formula & symmetry & functional & result \\
\hline
BaCuF4 & Cmc21 & r²SCAN & occupation n_5p per Ba atom 6.0; mean energy of the filled barium 5p states measured from the valence band edge -11.01 eV; occupation n_3d per Cu atom 9.1; mean energy of the filled copper 3d states measured from the valence band edge -2.24 eV; occupation n_2p per F atom 5.8; mean energy of the filled fluorine 2p states measured from the valence band edge -4.04 eV \\
GaRu4Ti3 & R-3m & r²SCAN & occupation n_4p per Ga atom 2.3; centroid of the occupied Ga 4p PDOS (EF = 0) -3.41 eV \\
Sn3Rh2CoMg3 & P-62m & r²SCAN & occupation n_5p per Sn atom 3.1; centroid of the occupied Sn 5p PDOS (EF = 0) -3.44 eV \\
Ag3Ca6Si5 & Cm & r²SCAN & occupation n_4d per Ag atom 9.8; centroid of the occupied Ag 4d PDOS (EF = 0) -5.16 eV; occupation n_3p per Si atom 3.8; centroid of the occupied Si 3p PDOS (EF = 0) -2.29 eV \\